Computed values

According to DFT-r2SCAN, Pt5IrTi2 (Pbam) has a mean Bader basin volume (Ti) of 8.7 Å³, a mean Bader basin volume (Ir) of 16.7 Å³ and a mean Bader basin volume (Pt) of 17.0 Å³.
At the DFT-HSE06 level, Gd2Cu2GeSn (P-6m2) shows a volume of 21.2 Å³ per atom.
According to r2SCAN+rVV10, C12H36Cl2MoP4 (I-42m) has an energy above hull of 42 meV/atom, a cohesive energy of 3.89 eV/atom and a density of 1.49 g/cm³.
At the r2SCAN shifted to the HSE06 gap+SOC level, MgAtBr (C2/m) shows an onset of direct absorption at 1 per μm of 2.98 eV, a calculated onset above band gap of 0.12 eV, an onset of direct absorption at 10 per μm of 4.23 eV, a direct absorption at 589 nm of 0.00 per μm and an efficiency of an ideal solar cell 0.5 μm thick by direct absorption of 4.5 %.
At the DFT-PBEsol level, ZrNaRb2OF5 (I4mm) shows a static dielectric constant of 9.8.
According to r2SCAN+U, Mo2Al2BiLaO12 (Pc) has a bulk modulus of 122 GPa.
At the DFT-HSE06 level, Ga2BaSe2Te2 (Cccm) shows a volume of 33.1 Å³ per atom.
According to r2SCAN+rVV10, Ra(OH)At·4H2O (P-1) has an electrons per atom (filled shells, O 2p) of 5.1, a band centre from the valence band top (filled shells, O 2p) of -4.60 eV, an electrons per atom (filled shells, H 1s) of 0.4, a band centre from the valence band top (filled shells, H 1s) of -7.52 eV, an electrons per atom (filled shells, At 6p) of 5.6 and a band centre from the valence band top (filled shells, At 6p) of -0.75 eV.
At the DFT-r2SCAN level, the (111) surface of Ga3Rh (P42/mnm) (2 Ga termination above Rh) shows a work function of 4.60 eV.
According to DFT-r2SCAN, holmium pentaphosphide (HoP5) (P21/m) has an electron mass (at 14° from the normal to the bc plane) of 0.34 m_e, an electron mass (at 14° from c) of 0.44 m_e and an electron mass (along b) of 1.0 m_e.
At the DFT-r2SCAN level, RhPdBaO6 (P312) (temperature: 600 K) shows a frequency below which heat is carried in 100 nm grains (50%) of 86 cm-1 and a frequency below which heat is carried in 100 nm grains (90%) of 277 cm-1.
According to DFT-PBEsol, TlKI2 (R3m) (under uniaxial strain of +4.5% in the [11-20] direction, other dimensions fixed) has an energy relative to the unstrained cell of 4.703 meV/atom and a uniaxial stress, positive in tension of 0.770 GPa.
According to r2SCAN+U, Co3YO6 (C2/m) has a rms displacement at 298 K (Y, a) of 0.074 Å, a rms displacement at 298 K (Y, b) of 0.074 Å, a rms displacement at 298 K (Y, c) of 0.056 Å, a rms displacement at 298 K (Co, a) of 0.047 Å, a rms displacement at 298 K (Co, b) of 0.047 Å and a rms displacement at 298 K (Co, c) of 0.055 Å.
According to DFT-r2SCAN, GaCr5S8 (Cm) has a field gradient Vzz (Ga) of 0.78 ×10²¹ V/m², a field gradient's asymmetry (Ga) of 0.16, a quadrupole coupling size (Ga) of 3.22 MHz and a highest NQR line (Ga) of 1.62 MHz.
According to r2SCAN+rVV10, Ta(110) on Al2O3(11−20) (corundum structure) (remark: this method failed a lab check: a work of adhesion's change between two substrates) has a work of separation of 2.42 J/m², a work of adhesion (at most twice the metal's surface energy) of 2.42 J/m² and a contact angle of 99 degrees.
At the r2SCAN+rVV10 level, Zr(IO3)4 (P4/n) shows a hole mass (in the ab plane) of 12 m_e and a hole mass (along c) of 2.9 m_e.